Computed values

Task: estimate the r²SCAN+rVV10 with HSE06 band edges result for interstitial H in hexagonal antiperovskite Ba3SbN (P63/mmc) (in the growth that favours it most).
Answer: formation energy with Fermi level at valence band top (charge +1) -0.47 eV and formation energy with Fermi level at valence band top (charge -1) 1.99 eV

Q: What does r²SCAN with HSE06 band edges give for N on In's site in InGa3N4 (Cm) (in equilibrium with the phases into which the crystal would decompose)?
A: The formation energy with Fermi level at valence band top (charge +1) is 4.66 eV and the formation energy with Fermi level at valence band top (charge 0) is 6.40 eV.

Task: estimate the r²SCAN with HSE06 band edges result for a vacant Cd site in CdSiAsP (No. 9) (in the growth that favours it most).
Answer: formation energy with Fermi level at valence band top (charge +4) 2.62 eV, formation energy with Fermi level at valence band top (charge +3) 2.50 eV, formation energy with Fermi level at valence band top (charge +2) 2.48 eV, formation energy with Fermi level at valence band top (charge +1) 2.92 eV, formation energy with Fermi level at valence band top (charge 0) 2.77 eV and formation energy with Fermi level at valence band top (charge -1) 2.94 eV

Q: What does r²SCAN with HSE06 band edges give for a vacant Sb site in Sr2GaSbO6 (No. 87) (in the growth that favours it most)?
A: The formation energy with Fermi level at valence band top (charge +3) is 2.35 eV, the formation energy with Fermi level at valence band top (charge +2) is 3.67 eV, the formation energy with Fermi level at valence band top (charge 0) is 6.77 eV, the formation energy with Fermi level at valence band top (charge -1) is 8.56 eV, the formation energy with Fermi level at valence band top (charge -4) is 14.93 eV and the formation energy with Fermi level at valence band top (charge -5) is 17.28 eV.

Task: estimate the r²SCAN+rVV10 with HSE06 band edges result for interstitial H in Pd(IO3)2 (Pbca) (in equilibrium with the phases into which the crystal would decompose).
Answer: formation energy with Fermi level at valence band top (charge +1) -0.43 eV, formation energy with Fermi level at valence band top (charge 0) 1.59 eV and formation energy with Fermi level at valence band top (charge -1) 3.39 eV

Task: estimate the r²SCAN with HSE06 band edges result for Mg on Cu's site in Cu4CdZnSn2S8 (P-42m) (in the growth that favours it most).
Answer: formation energy with Fermi level at valence band top (charge +1) -0.15 eV, formation energy with Fermi level at valence band top (charge 0) 0.97 eV and formation energy with Fermi level at valence band top (charge -1) 2.67 eV

Q: What does r²SCAN with HSE06 band edges give for a vacant Tb site in Tb3CuSnS7 (No. 173) (in the growth that favours it most)?
A: The formation energy with Fermi level at valence band top (charge +1) is 2.52 eV, the formation energy with Fermi level at valence band top (charge 0) is 3.63 eV, the formation energy with Fermi level at valence band top (charge -2) is 4.65 eV and the formation energy with Fermi level at valence band top (charge -3) is 5.88 eV.

Q: What does r²SCAN with HSE06 band edges give for Nb on Te's site in Ag2TeS3 (Cc) (in the growth that favours it most)?
A: The formation energy with Fermi level at valence band top (charge +1) is 0.33 eV, the formation energy with Fermi level at valence band top (charge 0) is 1.32 eV and the formation energy with Fermi level at valence band top (charge -1) is 2.74 eV.

Q: What does r²SCAN+rVV10 with HSE06 band edges give for O-site Cl in Te3SeO8 (No. 2) (site 2i at 0.32 0.36 0.07, in the growth that favours it most) (remark: further charges may be stable)?
A: The formation energy with Fermi level at valence band top (charge +3) is -1.97 eV, the formation energy with Fermi level at valence band top (charge +1) is -0.33 eV, the formation energy with Fermi level at valence band top (charge 0) is 1.88 eV and the formation energy with Fermi level at valence band top (charge -1) is 4.28 eV.

Q: What does r²SCAN with HSE06 band edges give for K on Ba's site in BaZn2O3 (Immm) (in the growth that favours it most) (remark: further charges may be stable)?
A: The formation energy with Fermi level at valence band top (charge -1) is 1.10 eV.

Task: estimate the r²SCAN with HSE06 band edges result for Pm on Ca's site in CaIn2S4 (Cccm) (in the growth that favours it most) (remark: further charges may be stable).
Answer: formation energy with Fermi level at valence band top (charge +1) -1.81 eV and formation energy with Fermi level at valence band top (charge -1) 3.97 eV

Q: What does r²SCAN with HSE06 band edges give for N-site Si in Ba2CaC6O6N6 (No. 148) (in equilibrium with the phases into which the crystal would decompose)?
A: The formation energy with Fermi level at valence band top (charge +3) is 2.89 eV, the formation energy with Fermi level at valence band top (charge +2) is 3.74 eV, the formation energy with Fermi level at valence band top (charge +1) is 5.85 eV, the formation energy with Fermi level at valence band top (charge 0) is 9.04 eV and the formation energy with Fermi level at valence band top (charge -1) is 12.40 eV.